Calculated properties

PBE predicts that Tl8TeSe3 (R-3m) has a volume of the conventional unit cell (hexagonal axes) of 1454 Å³ and a number of formula units Z of 3.
r2SCAN predicts that Ag2 Ge1 Mg1 Se4 (Ama2, no. 40) has a volume of the conventional unit cell of 833.3 Å³ and a number of atoms in the cell of 32.
HSE06 predicts that La6Al2O (Fm-3m) has a volume of the conventional unit cell of 1050 Å³, a number of formula units Z of 4 and a volume per atom of 29.17 Å³.
RPBE predicts that F1 Na2 Te2 Y1 (Cmmm, no. 65) has a volume of the conventional unit cell (Z = 2) of 359.1 Å³.
r2SCAN predicts that RuN2 (Pnnm) has a volume of the conventional unit cell (6 atoms) of 53.88 Å³.
r2SCAN+U gives O4 Pt1 W1 (Pnma, no. 62) a volume of the conventional unit cell (24 atoms) of 419.3 Å³.
PET-OMAD-S (machine-learned potential) predicts that Cu2 Mg2 P4 Sr3 (P-3m1, no. 164) has a volume of the conventional unit cell (Z = 1) of 232.7 Å³.
r2SCAN+rVV10 gives C12H13NO3S (P21) a volume of the conventional unit cell of 589.2 Å³, a number of formula units Z of 2 and a volume per atom of 9.820 Å³.
r2SCAN gives Cu1 La2 Sn2 (C2/m, no. 12) a volume of the conventional unit cell of 544.8 Å³, a number of atoms in the cell of 20 and a volume per atom of 27.24 Å³.
PBEsol gives Ga5 P4 Sb1 (I-4, no. 82) a volume of the conventional unit cell of 430.2 Å³, a number of atoms in the cell of 20 and a volume per atom of 21.51 Å³.
PBE predicts that alpha-alane (AlH3) has a volume of the conventional unit cell (hexagonal axes, Z = 6) of 212.6 Å³ and a volume per atom of 8.858 Å³.
r2SCAN predicts that GaO(OH) (Cm) has a volume of the conventional unit cell (Z = 10) of 330.8 Å³.
vdW-DF2 gives Cu3Au-type CrPt3 a volume of the conventional unit cell (Z = 1) of 66.68 Å³ and a volume per atom of 16.67 Å³.
r2SCAN+rVV10 predicts that Li2 S3 Si1 (Cmc2_1, no. 36) has a volume of the conventional unit cell (Z = 4) of 462.7 Å³.
r2SCAN gives B2 Ga1 Mg2 (R-3m, no. 166) a volume of the conventional unit cell (hexagonal axes, 30 atoms) of 396.9 Å³.
PET-OMat-S+D3(BJ) (machine-learned potential) predicts that Mo1 Se4 W1 (Pmma, no. 51) has a volume of the conventional unit cell of 238.6 Å³ and a number of formula units Z of 2.
r2SCAN gives Sr2AlGe3 (P3m1) a volume of the conventional unit cell of 153.8 Å³ and a number of atoms in the cell of 6.
optPBE-vdW predicts that C4 N5 S3 (P-1, no. 2) has a volume of the conventional unit cell (Z = 2) of 342.0 Å³.
PBEsol gives Zr2MoCu (P4/mmm) a volume of the conventional unit cell (4 atoms) of 69.63 Å³ and a volume per atom of 17.41 Å³.
MACE-MPA-0 (machine-learned potential) predicts that cubic ZrO2 (Fm-3m, no. 225) has a volume of the conventional unit cell of 137.2 Å³ and a number of atoms in the cell of 12.
PET-OMat-S (machine-learned potential) predicts that CuAu-ordered GaAlAs2 (P-4m2) has a volume of the conventional unit cell (4 atoms) of 94.70 Å³ and a volume per atom of 23.68 Å³.
PET-OMat-S (machine-learned potential) gives Ga4As3Sb (P3m1) a volume of the conventional unit cell of 203.0 Å³ and a number of atoms in the cell of 8.
r2SCAN+U gives Fe2 Li2 Ni1 O5 (C2/c, no. 15) a volume of the conventional unit cell of 357.6 Å³ and a number of atoms in the cell of 40.
PBEsol gives Ti2TaSb (P4/mmm) a volume of the conventional unit cell of 70.09 Å³ and a number of formula units Z of 1.